Calculated properties

r²SCAN+rVV10 gives Cs2RbAcCl6 (space group C2/m) an electron mass (at 15° from the normal to the bc plane) of 0.45 m_e and an electron mass (across that direction) of 0.49 m_e.

r2SCAN gives yttrium molybdenum selenide (YMo₆Se₈) (space group R3̄) a mean interband ε2 from 800 to 2500 nm of 3.8.

HSE06 gives Na₂TiB₂O₆ (space group C2/m) a computed band gap of 4.11 eV.

r2SCAN predicts that a neutral vacancy on the Pt sublattice in Sr-Ca-La-Pt compound SrCa₂LaPt (space group P4/mmm) (Pt-rich conditions) has a unrelaxed formation energy of 2.80 eV and a change of net moment of 0.0 μB.

r2SCAN predicts that the Ca-Mg-Sn compound Ca₂MgSn₈ (space group P4/mmm) has a states at the Fermi level per eV per atom of its element (Ca 3d) of 0.29, a states at the Fermi level per eV per atom of its element (Sn 5s) of 0.068 and a states at the Fermi level per eV per atom of its element (Sn 5p) of 0.40.

r²SCAN with HSE06 band edges gives Cl at the O position in aluminum vanadium oxide (AlV₃O₉) (space group C2/c) (8f lattice site located at 0.17, 0.04, 0.85) (remark: further charges may be stable) a transition level above valence band (+1/0) of 2.64 eV and a transition level below conduction band (+1/0) of 1.25 eV.

GFN1-xTB (tight binding) gives Pb₄SSe₂Te (space group P4/mmm) a lowest optical phonon at the zone centre (negative if imaginary) of -142.6 cm⁻¹.

PBEsol+D3(BJ) gives silver bismuth tin sulfide (AgBiSnS₄) (space group Imma) a computed gap between filled and empty levels of 0.186 eV.